* orthorhombic Y2Ni2In (No. 65): r2SCAN a-axis resistivity at 300 K 12 micro-ohm cm, electrical resistivity along the b axis at 300 K 43 micro-ohm cm, c-axis resistivity at 300 K 16 micro-ohm cm
* W (110) (Im-3m)/monoclinic GaTe (20-1) stack: r²SCAN+rVV10 d_min (film–substrate) 2.63 Å, interface dipole (ID) 0.52 eV